Calculated properties

WRu3 in P6_3/mmc, No. 194, point defect Vac_W^{0} | r2SCAN with the RPA's correction | energy of a vacancy of W with the RPA's correction 3.35 eV